DFT results

We ran DFT (r2SCAN) on monoclinic As2O7Zn2 (#12) and found that its net magnetic moment is 0.00 μB per formula unit.
When LaIr3 (R-3m) is calculated with optB88-vdW, the net magnetic moment is 0.00 μB per formula unit.
We ran DFT-PBEsol on rhombohedral BiFe2O6Sc (#146) and found that its net magnetic moment is 0.00 μB per formula unit.
When LuSbO4 (P2/c) is calculated with r²SCAN+rVV10, the net magnetic moment is 0.00 μB per formula unit.